Calculated properties

- ScAgAu3 in Cm: r²SCAN total spin moment 0.00 μB/formula unit